DFT results

We ran PBEsol on tetragonal InPd7Sm8Sb16 (I-4m2) and found that its ΔH_f is -0.84 eV/atom.
When monoclinic Ga3Au2La (C2/m) is calculated with r²SCAN, the real relative permittivity (n² − k²) at 633 nm is -4.8 and the optical dielectric constant (imaginary part, 633 nm) is 20.
We ran r²SCAN on monoclinic TbKP4O12 (P21) and found that its electron effective mass for density of states calculations is 0.54 m_0, its conduction band effective density of states N_c at 300 K is 9.9e+18 cm^-3, its energy difference between the first and second conduction bands is 0.67 eV, its effective mass of a hole (m*_h) is 5.5 m_0, its valence-band density-of-states effective mass is 7.6 m_0 and its hole effective density of states (Nv) at 300 K is 5.3e+20 cm^-3.
We ran r²SCAN on tetragonal Pt5YGe (P4/mmm) (remark: metallic, and in good metals electrons carry most of the heat) and found that its B/G is 2.71, its longitudinal acoustic velocity is 4.25 km/s, its shear sound velocity is 2.11 km/s, its v_m is 2.37 km/s, its Debye temperature θ_D is 275 K and its κ_L,min is 0.72 W m⁻¹ K⁻¹.
We ran r²SCAN on Pd5CuHg3 (P-31m) and found that its density is 13.52 g/cm3, its energy relative to competing phases is 20 meV/atom, its cohesion energy is 3.04 eV/atom and its DOS at the Fermi level is 0.40 per eV per atom.
We ran r²SCAN on rhombohedral Cr2PbRb2O8 (R-3m) and found that its electric field gradient V_zz at Rb is -5.20 ×10²¹ V/m², its Rb quadrupolar asymmetry parameter η_Q is 0.00, its magnitude of C_Q(Rb) is 16.8 MHz, its highest Rb NQR frequency is 8.40 MHz, its electric field gradient V_zz at Pb is -22.4 ×10²¹ V/m² and its Pb quadrupolar asymmetry parameter η_Q is 0.00.
We ran r²SCAN on tetragonal AgCoHf4 (P4/mmm) and found that its elongation of the Wulff polyhedron is 1, its ECS flatness is 1.33, its percentage of total facet area from the dominant form in the equilibrium morphology is 37.2 %, its average surface energy of the equilibrium crystal shape is 1.85 J/m^2 and its 5 nm particle formation energy is 0.117 eV/atom.
We ran r²SCAN on hexagonal AlZr6As2 (P-62m) and found that its C33 is 174.4 GPa, its C44 is 78.28 GPa, its Poisson's ratio ν_H in the Hill approximation is 0.269, its polycrystalline P-wave velocity is 5.711 km/s, its polycrystalline transverse sound velocity is 3.210 km/s and its Debye temperature from elastic wave velocities is 389.3 K.
When CuFeSe2 (P-42m) is calculated with r²SCAN, the u_rms of Cu along c at 298 K is 0.126 Å, the Cu RMS displacement ⊥ c at 298 K is 0.125 Å, the u_rms of Fe along c at 298 K is 0.116 Å, the Fe RMS displacement ⊥ c at 298 K is 0.101 Å, the u_rms of Se along c at 298 K is 0.109 Å and the Se RMS displacement ⊥ c at 298 K is 0.106 Å.
We ran r²SCAN on orthorhombic Pt2MgAgO6 (Cmmm) (at T = 300 K) and found that its wavenumber below which vibrational modes carry 50% of the heat current is 76 cm^-1 and its wavenumber below which vibrational modes carry 90% of the heat current is 192 cm^-1.
We ran r²SCAN+rVV10 on a-Ge25Te40Se35 (remark: a learned potential made the glass) and found that its density is 4.87 g/cm3.
When CsMgMnBr5 (C2/c) is calculated with r²SCAN+U+rVV10, the calculated electronic band gap is 4.22 eV.
When trigonal Ge3S4Te2 (P-3m1) (at the lattice parameters of Hf3S4Te2) is calculated with r²SCAN+rVV10, the lowest zone-centre optic mode frequency (negative when imaginary) is 15.56 cm^-1.
We ran r²SCAN on VW4Si10 (I4/mmm) and found that its DOS at E_F is 0.18 per eV per atom.
When TiAl (110) with a PtTe2 (0001) overlayer is calculated with r²SCAN+rVV10, the work of separation (WoS) is 1.42 J/m^2, the shortest nearest-neighbour distance across the interface is 2.66 Å and the contact potential difference is 0.270 eV.
We ran MACE-MPA-0 (machine-learned potential) on TiPt6Pd (P4/mmm) (-1% biaxial strain in the (001) plane) and found that its E_strain is 2.335 meV/atom and its avg. in-plane stress (+ = tension) is -2.491 GPa.
When face-centered cubic Ni (at T = 600 K) is calculated with r²SCAN, the median mean free path of heat-carrying phonons is 8.8 nm, the median group speed of heat-conducting phonon modes is 2.7 km/s and the median relaxation time of heat-carrying phonons is 2.6 ps.
We ran r²SCAN on orthorhombic OsTiGe (Ima2) and found that its average Bader charge of Ti is 1.47 e, its average Bader charge of Os is -1.01 e and its average Bader charge of Ge is -0.47 e.
We ran r²SCAN+rVV10 on amorphous Zn54In22Sn19Ga5 oxide (remark: a learned potential made the glass) and found that its average Born dynamical charge of gallium is 2.96 e, its average Born dynamical charge of indium is 3.22 e, its average Born dynamical charge of oxygen is -2.09 e, its average Born dynamical charge of tin is 3.93 e and its average Born dynamical charge of zinc is 2.15 e.
When tetragonal CoVSrP2 (I-4m2) is calculated with r²SCAN, the ΔH_f is -0.91 eV/atom.
We ran r²SCAN on SmCrB4 (Pbam) (remark: 4f moments left out) and found that its d ln μ/d ln V of the magnetic moment μ is 1.92 and its B is 196 GPa.
We ran r²SCAN on hexagonal Al3PdTi2 (P63/mmc) and found that its net spin moment is 0.43 μB per atom.
We ran r²SCAN and r²SCAN+rVV10 on monoclinic Mg(ClO4)2·2H2O (C2/m) (remark: has imaginary modes) and found that its high-frequency dielectric constant is 2.25, its refractive index n is 1.50, its linear birefringence is 0.017, its reflectance R (hν < E_g) is 0.040, its high-frequency polarizability α_∞ is 12.8 Å³ per formula unit and its largest ω_LO among the polar modes is 3811 cm^-1.
When orthorhombic CaEuO4B (Pnma) is calculated with r²SCAN, the ΔH_f is -3.12 eV/atom.
When monoclinic ZnHgCsCl5 (C2/c) is calculated with r²SCAN+rVV10, the ΔH_f is -1.45 eV/atom.
When D022 Pt3Ta is calculated with HSE06 (remark: without LO-TO splitting), the highest phonon wavenumber at q = 0 (without LO–TO splitting) is 175 cm^-1.
When LiGe3P3 (Pmc21) is calculated with r²SCAN, the m*_h,∥c is 0.26 m_0, the hole effective mass along [010] is 0.70 m_0 and the hole eff. mass (a direction) is 1.2 m_0.
When the (100) surface of HgCdTe2 (Pbam) is calculated with r²SCAN+rVV10 (remark: perhaps lowered by a distortion), the surface formation energy is 0.28 J/m^2.
We ran HSE06 on substitutional N on the O site paired with a H interstitial (N_O–H_i) in zircon-type HfSiO4 and found that its total magnetisation (charge state +2) is 0 μ_B and its total magnetisation (charge state 0) is 0 μ_B.
When orthorhombic Sn7Ni2Nd3 (Cmmm) is calculated with PBEsol+DMFT at 600 K with a fixed double counting, paramagnetic (remark: 4f levels left out; 4f moments left out), the paramagnetic DMFT band gap is 0.0 eV, the DMFT mass enhancement is 1.06, the linear specific-heat coefficient γ (DMFT, per f.u.) is 10.0 mJ/(mol K²), the largest DMFT instantaneous local moment m_inst along the spin quantisation axis is 0.94 μ_B and the largest PM-state long-lived site magnetic moment along one axis calculated with DMFT is 0.03 μ_B.
We ran r²SCAN+rVV10 on Sr2Sn (001) with a MgGeAs2 (110) overlayer and found that its work of separation (WoS) is 1.24 J/m^2, its shortest nearest-neighbour distance across the interface is 2.68 Å and its potential step due to the interface dipole is 1.54 eV.
We ran r²SCAN on orthorhombic GaFe2Mn4Ge (Amm2) and found that its ΔH_f is -0.10 eV/atom.